With rVV10, we obtain for C6N4 (P21/c) a cell volume V (20 atoms) of 298.8 Å³.